r2SCAN run on MgB2C2 [Cmce] finished: me* = 0.56 m0